First-principles data

crystal  space group  functional  result
orthorhombic CsLiPu2S4  Cmcm  r²SCAN+rVV10 shifted to the HSE06 gap  refractive index extrapolated to infinite wavelength 2.41; high-frequency dielectric constant 5.79; RI at 589 nm 2.38
monoclinic Ba2Sb2Se5  P21  r²SCAN+rVV10 shifted to the HSE06 gap  refractive index extrapolated to infinite wavelength 3.00; high-frequency dielectric constant 8.97; RI at 589 nm 3.39; long-wavelength Δn 0.107; birefringence at 589 nm 1.030; E_onset (direct absorption, α = 1/μm) 1.69 eV